Simulation summary

Formula	Space group	Theory	Remark	Bulk-to-shear modulus ratio	Longitudinal acoustic velocity [km/s]	Shear wave velocity [km/s]	Mean acoustic wave velocity [km/s]	Debye temperature θD [K]	κ_min [W/mK]
BaYbCdSb2	Cmc21	r2SCAN+rVV10	-	1.61	3.31	1.93	2.14	200	0.39
VPt5	Cmmm	r2SCAN	metallic, and in good metals electrons carry most of the heat	2.65	4.50	2.25	2.53	306	0.83
Hf2IrAl3	P63/mmc	r2SCAN	metallic, and in good metals electrons carry most of the heat	1.56	5.35	3.15	3.49	407	1.0
Sr2Ir2InSn3	Cm	r2SCAN	metallic, and in good metals electrons carry most of the heat	1.83	3.65	2.05	2.28	235	0.51